r2SCAN run on CaAg4In2Ga (R-3m) finished: plasma frequency = 6.08 eV, root mean square (RMS) electron velocity on the Fermi surface = 9.26 ×10⁵ m/s, product of resistivity and mean free path = 12.6 ×10⁻¹⁶ Ω m², lowest plasma frequency ωp = 5.38 eV, largest principal value of ωp = 6.40 eV, ρλ product along the best axis = 11.4 ×10⁻¹⁶ Ω m²
r2SCAN+rVV10 run on C9H13N3O3 (P-1) finished: minimum H–O interatomic distance = 1.03 Å, minimum C–H interatomic distance = 1.08 Å, minimum C–O interatomic distance = 1.26 Å, minimum C–N interatomic distance = 1.31 Å, closest N–N contact distance = 1.35 Å
r2SCAN run on Zr5Al3C (P63/mcm), (11-22) surface finished: surface energy γ = 1.9 J/m2
MACE-MPA-0 (machine-learned potential) run on CrH3 (chromium trihydride) (Pm-3m) finished: longitudinal wave velocity of the polycrystalline aggregate = 7.783 km s⁻¹, polycrystalline transverse sound velocity = 4.943 km s⁻¹, θD from the mean sound velocity = 944.1 K
PET-MAD-S 1.6 (machine-learned potential) run on FrNa2TaO4 (I-42m) (remark: without LO-TO splitting) finished: highest Γ-point phonon frequency = 834 cm-1
r2SCAN+rVV10 run on Sn2SeS3 (Cm), at 600 K finished: heat-carrier mean free path (median) = 25 nm, median vg of heat-carrying phonons = 2.8 km s⁻¹, τ_median of heat-conducting phonons = 8.9 ps
HSE06 run on Ir4Co4Si3Ge (Pm) finished: calculated E_gap = 0.0 eV
r2SCAN run on Sc3RhPtGa3Ge (P-6) finished: heat of formation = -1.0 eV per atom
r2SCAN+rVV10 run on C10H8CoN6O4S2 (P-1) finished: compression modulus = 20 GPa
r2SCAN run on CaLa3Au2 (Pmc2_1) (remark: metallic, and in good metals electrons carry most of the heat) finished: bulk/shear modulus ratio = 3.00, speed of sound (longitudinal) = 2.83 km s⁻¹, transverse sound velocity = 1.36 km s⁻¹, Debye sound velocity vD = 1.53 km s⁻¹, TD = 146 K, κL,min = 0.32 W m-1 K-1
r2SCAN run on In5NP2As2 (R3m), -0.8% isotropic strain within the (0001) plane finished: lowest optical phonon frequency at Γ (imaginary shown as negative) = 32.86 cm-1
r2SCAN+rVV10 run on La3SiN (Pnma) finished: wavelength at the reflectance minimum = 420 nm, R at the reflectance dip = 40 %
r2SCAN with spin–orbit coupling run on RbCeNbO5 (C2/c) finished: spin-orbit-induced spin splitting in the valence band = 0.00 meV, valence-band spin-splitting constant = 0.00 eV Å, conduction-band spin splitting = 0.00 meV, coefficient α of the linear-in-k spin splitting in the conduction band = 0.00 eV Å
r2SCAN run on Ru2GaGe (Fm-3m) finished: wavelength at the reflectance minimum = 700 nm, R at the reflectance dip = 25 %
r2SCAN+rVV10 run on Ag(NO3)2 (silver(II) nitrate) (C2/c) (remark: has imaginary modes) finished: largest imaginary phonon frequency = -19 cm-1
r2SCAN run on La4Ir2Sn3Ge2 (C2/m) finished: CIELAB lightness = 74, a* = 1, b* (CIELAB color) = 3, chroma in the CIE L*a*b* colour space = 3
r2SCAN shifted to the HSE06 gap run on BaAl2Si3O4N4 (Cmc2_1) finished: refractive index n along [100] at λ = 589 nm = 1.80, refractive index at 589 nm for light polarized along b = 1.77, index of refraction for c-polarized light (589 nm) = 1.79
r2SCAN+U run on (001)-oriented Ca2CoSbO6 surface (P2_1/c), Ca2O2 termination above 2 O, from the bulk band edges finished: E_vac − E_CBM = 2.7 eV
r2SCAN run on Fr3LiPb4 (Cmcm) finished: minimum Li–Pb interatomic distance = 3.01 Å, closest Pb–Pb contact distance = 3.05 Å, minimum Fr–Pb interatomic distance = 3.93 Å
r2SCAN+D3(BJ) run on Ca3MgCu2 (P4/mmm) finished: average volume per atom = 24 A^3/atom
r2SCAN run on SrSc2Si3O10 (P2_1/m) finished: average volume per atom = 12 A^3/atom
HSE06 run on BaZrCl6 (C2/c) finished: calculated direct gap Eg^dir = 4.73 eV, calculated Eg^SOC = 4.66 eV
r2SCAN+rVV10 run on amorphous Hf54Zr46 oxide (remark: a learned potential made the glass) finished: Cahill-Watson-Pohl minimum thermal conductivity at T = 300 K = 0.98 W m-1 K-1, glass-limit thermal conductivity from Cahill's formula for T ≫ ΘD = 1.1 W m-1 K-1, vL = 5.23 km s⁻¹, shear wave speed = 2.71 km s⁻¹
r2SCAN run on GaSnF5 (Immm) finished: electron effective mass along [010] = 0.55 m₀, electron effective mass along a = 0.58 m₀, c-axis electron effective mass = 0.91 m₀
r2SCAN with HSE06 band edges run on half-Heusler zirconium nickel tin, vacancy on the Sn sublattice, growth conditions giving the lowest defect formation energy (remark: further charges may be stable) finished: formation energy (charge +2, Fermi level at VBM) = 3.08 eV, formation energy (charge +1, Fermi level at VBM) = 3.23 eV, formation energy (charge 0, Fermi level at VBM) = 3.51 eV
r2SCAN+rVV10 with HSE06 band edges run on I-42d CuInSe2(101) on R3c Ag3AsSe3(11-20) finished: valence band offset (CuInSe2 relative to Ag3AsSe3) = -0.183 eV, conduction band offset (CuInSe2 relative to Ag3AsSe3) = -0.788 eV
SevenNet-0 (machine-learned potential) run on Nb3Mo (Fm-3m), substitutional Mn on the Mo site, substituted fraction x = 1/8 finished: energy of substitution = 0.7 eV
r2SCAN with spin–orbit coupling run on Cu2ZnGeTe4 (I-42m), electrons (remark: The undoped crystal's own electrons and holes change the coefficient by 10 μV/K or more up to 10²⁰ per cm³ at 300 K, up to 10²⁰ at 600 K and up to 10²⁰ at 900 K, and the second set's often at heavier doping and lower temperature too. Those values hang on the overlap, and on giving electrons and holes the same relaxation time. r2SCAN can close a real gap. HSE06 gives these bands a gap of 0.22 eV) finished: absolute Seebeck coefficient S(T = 300 K) at doping level N = 1e+18 cm⁻³ = -6 μV/K, absolute Seebeck coefficient S(T = 300 K) at doping level N = 1e+19 cm⁻³ = -8 μV/K, absolute Seebeck coefficient S(T = 300 K) at doping level N = 1e+20 cm⁻³ = -28 μV/K, absolute Seebeck coefficient S(T = 300 K) at doping level N = 1e+21 cm⁻³ = -27 μV/K
HSE06 run on CeHf2N4 (Cmcm) finished: calculated E_gap = 0.5 eV
r2SCAN run on YRuRh (Imma) finished: resistivity–mean free path product along the worst axis = 17.8 ×10⁻¹⁶ Ω m²
r2SCAN run on Ni5ZrO4(BO3)2 (Pmc2_1) finished: compression modulus = 172 GPa
r2SCAN run on HfCrZn4 (F-43m) finished: volume magnetization μ0M = 0.26 T, spin polarization at EF = -99 %